Calculated properties

Calculations on La2Au4GaSi3 [P-4m2] with DFT (r2SCAN) yield an energy above hull of 0.0 meV/atom, a cohesive energy of 4.55 eV/atom, a states at Fermi level of 0.36 per eV per atom, an unenhanced Sommerfeld coefficient of 8.5 mJ/(mol K²), a density of 10.17 g/cm³ and a formation energy with spin-orbit coupling of -0.743 eV/atom. Calculations on cubic Pt4Mg3B3 [I-43d, #220] with DFT (r2SCAN) yield an energy above hull of 48 meV/atom, a cohesive energy of 5.21 eV/atom, a states at Fermi level of 0.12 per eV per atom, an unenhanced Sommerfeld coefficient of 2.8 mJ/(mol K²), a density of 11.42 g/cm³ and a formation energy with spin-orbit coupling of -0.547 eV/atom. Calculations on monoclinic Rh2Ca2As [C2/c, #15] with DFT (r2SCAN) yield an energy above hull of 56 meV/atom, a cohesive energy of 4.39 eV/atom, a states at Fermi level of 0.19 per eV per atom, an unenhanced Sommerfeld coefficient of 2.20 mJ/(mol K²) and a density of 5.90 g/cm³. Calculations on rhombohedral ZrScMn2S6 [R3, #146] with DFT (r2SCAN) yield an energy above hull of 90 meV/atom, a cohesive energy of 4.86 eV/atom, a states at Fermi level of 0.22 per eV per atom, an unenhanced Sommerfeld coefficient of 5.3 mJ/(mol K²) and a density of 3.61 g/cm³. Calculations on orthorhombic Zn4Y3Si4 [Immm, #71] with DFT (r2SCAN) yield an energy above hull of 7 meV/atom, a cohesive energy of 3.96 eV/atom, a states at Fermi level of 0.26 per eV per atom, an unenhanced Sommerfeld coefficient of 6.7 mJ/(mol K²) and a density of 5.28 g/cm³. Calculations on orthorhombic SnIn3Y2 [Pmm2, #25] with DFT (r2SCAN) yield an energy above hull of 142 meV/atom, a cohesive energy of 3.61 eV/atom, a states at Fermi level of 0.34 per eV per atom, an unenhanced Sommerfeld coefficient of 4.86 mJ/(mol K²), a density of 6.96 g/cm³ and a formation energy with spin-orbit coupling of -0.498 eV/atom. Calculations on tetragonal Ir4NiY2Ge3 [P-4m2, #115] with DFT (r2SCAN) yield an energy above hull of 44 meV/atom, a cohesive energy of 6.06 eV/atom, a states at Fermi level of 0.49 per eV per atom, an unenhanced Sommerfeld coefficient of 11.5 mJ/(mol K²), a density of 11.74 g/cm³ and a formation energy with spin-orbit coupling of -0.747 eV/atom. Calculations on tetragonal BiAg4Mg5 [P4/mmm, #123] with DFT (r2SCAN) yield an energy above hull of 60 meV/atom, a cohesive energy of 2.40 eV/atom, a states at Fermi level of 0.28 per eV per atom, an unenhanced Sommerfeld coefficient of 6.5 mJ/(mol K²), a density of 6.40 g/cm³ and a formation energy with spin-orbit coupling of -0.168 eV/atom. Calculations on Pd3Se2 [R32] with DFT (r2SCAN) yield an energy above hull of 16 meV/atom, a cohesive energy of 3.78 eV/atom, a states at Fermi level of 0.37 per eV per atom, an unenhanced Sommerfeld coefficient of 4.40 mJ/(mol K²) and a density of 8.38 g/cm³. With DFT (r2SCAN), we obtain for orthorhombic Al5ZnCu6 [Immm, #71] an energy above hull of 43 meV/atom, a cohesive energy of 3.75 eV/atom, a states at Fermi level of 0.21 per eV per atom, an unenhanced Sommerfeld coefficient of 5.9 mJ/(mol K²) and a density of 6.28 g/cm³. With r²SCAN+rVV10, we obtain for rhombohedral WNb3Te7Se [R3m, #160] an energy above hull of 45 meV/atom, a cohesive energy of 4.53 eV/atom, a states at Fermi level of 0.31 per eV per atom, an unenhanced Sommerfeld coefficient of 8.9 mJ/(mol K²), a density of 7.52 g/cm³ and a formation energy with spin-orbit coupling of -0.447 eV/atom. With DFT (r2SCAN), we obtain for rhombohedral InAg2Mg4 [R-3m, #166] an energy above hull of 66 meV/atom, a cohesive energy of 2.25 eV/atom, a states at Fermi level of 0.33 per eV per atom, an unenhanced Sommerfeld coefficient of 5.46 mJ/(mol K²) and a density of 4.86 g/cm³.